Ir2Ni (C2/m, no. 12) was studied in r2SCAN meta-GGA, where its mean distance from the Ir site to its 12 nearest neighbours equals 2.658 Å.